Computed values

r2SCAN meta-GGA run on LiGaSiO4 (R3) finished: total magnetic moment = 0.00 μB/formula unit
HSE06 hybrid DFT run on CsZn2(BO3)Cl2 (R32) finished: total magnetic moment per formula unit = 0.00 μB